{"compound": "Fr2LiMoBr6", "space_group": "Fm-3m", "method": "r²SCAN+U+rVV10", "total spin moment per formula unit [μB]": 0.00}
{"compound": "cubic Laves phase PuPt2", "method": "HISS", "net moment per formula unit [μB]": 5.16}
{"compound": "La2SnO5", "space_group": "Pnma", "method": "r²SCAN+rVV10", "magnetic moment [μB per formula unit]": 0.00}
{"compound": "Ce4Ni3Ga", "space_group": "Pmm2", "method": "r2SCAN meta-GGA", "remark": "the magnetic order is undecided", "net moment [μB/formula unit]": 4.29}
{"compound": "layered lithium nickel oxide", "space_group": "R-3m", "method": "TPSS", "remark": "another spin order may be lower", "net moment per formula unit [μB]": 1.0}
{"compound": "Ta6VW5", "space_group": "Immm", "method": "r2SCAN meta-GGA", "total magnetic moment [μB/formula unit]": 0.00}
{"compound": "Fe2SbAs", "space_group": "Pmmn", "method": "r2SCAN meta-GGA", "total magnetic moment [μB per formula unit]": 0.00}
{"compound": "hedenbergite (CaFeSi2O6)", "method": "HSEsol", "total spin moment [μB per formula unit]": 4.0}
{"compound": "BaMn2Bi2", "space_group": "P-3m1", "method": "WC", "remark": "not the ground state", "magnetic moment [μB/formula unit]": 9.45}
{"compound": "CuNi2Te4", "space_group": "Fd-3m", "method": "r2SCAN meta-GGA", "net magnetic moment [μB/formula unit]": 0.00}
{"compound": "BiPdSe", "space_group": "P213", "method": "r²SCAN+rVV10", "net moment per formula unit [μB]": 0.00}
{"compound": "Re4Pt5Pb", "space_group": "Cmmm", "method": "GGA-PBE", "total spin moment per formula unit [μB]": 0.00}
{"compound": "Ba2CoMoO6", "space_group": "Fm-3m", "method": "PBEsol+U", "remark": "other calculations of this phase find no net moment", "magnetic moment [μB per formula unit]": 3.0}
{"compound": "Mg2CdSeS2", "space_group": "Cmc21", "method": "r²SCAN+rVV10", "net moment per formula unit [μB]": 0.00}
{"compound": "Ti3Mo2Si3", "space_group": "P63/mcm", "method": "r2SCAN meta-GGA", "magnetic moment [μB per formula unit]": 0.00}
{"compound": "MnRuGa2", "space_group": "P4/mmm", "method": "GGA-PBEsol", "remark": "other calculations of this phase find no net moment", "total spin moment [μB per formula unit]": 2.56}